First-principles data

Task: estimate the r2SCAN + spin-orbit coupling result for Li4NH (I41/a).
Answer: r²SCAN energy gap with spin-orbit interaction 2.47 eV

Task: estimate the r2SCAN meta-GGA result for VO(AsO4) (Cc).
Answer: ΔE_hull 0.0 meV/atom, cohesive energy Ec 4.97 eV per atom and mass density 3.91 g/cm^3

Q: What does r2SCAN+rVV10 give for chalcopyrite AgInTe2(110) on skutterudite CoSb3(110)?
A: The shortest nearest-neighbor distance across the interface is 2.48 Å.

Q: What does r2SCAN meta-GGA give for HoAgPb (P6_3mc)?
A: The CIELAB lightness L* is 79, the CIELAB a* (+ red, − green) is 0.00, the yellowness (b*) is 5 and the chroma in the CIE L*a*b* colour space is 5.

Q: What does HSE06 hybrid DFT give for RbCaCeCl6 (P-31c)?
A: The theoretical minimum direct band gap is 4.85 eV.

Task: estimate the HSE06 hybrid DFT result for cristobalite-type BAsO4 (I-4) (temperature: 300).
Answer: lattice thermal conductivity along the c axis at 300 K (BTE, HSE06) 33.91 W m⁻¹ K⁻¹

Q: What does r2SCAN meta-GGA give for BaCa2Y (P4/mmm)?
A: The normalized volume derivative of the magnetic moment, (V/M)(dM/dV) is 1.29 and the bulk modulus is 16.5 GPa.

Task: estimate the r2SCAN with HSE06 band edges result for the antimony vacancy in PtSiSb (Pbca).
Answer: (+1/0) level relative to the valence band maximum 0.23 eV and (+1/0) level's depth below the conduction band minimum 0.16 eV

Task: estimate the DFT (PBEsol) result for CuAl4 (I4/mmm).
Answer: cell length a 2.822 Å, lattice parameter c 18.77 Å, mass density 3.810 g/cm^3 and average nearest-neighbor distance 2.683 Å

Task: estimate the r2SCAN meta-GGA result for GeNb2O6 (Cc).
Answer: Fröhlich coupling constant α for holes 3.14, polaron binding energy for holes 258 meV and average energy of the polar longitudinal-optic modes 79 meV

Q: What does HSE06 hybrid DFT give for MnZnS2 (P3m1) (spins alternating (0001) planes)?
A: The theoretical band gap is 2.5 eV.

Task: estimate the r2SCAN meta-GGA result for AgInSiSe4 (I-4).
Answer: bulk modulus B 32 GPa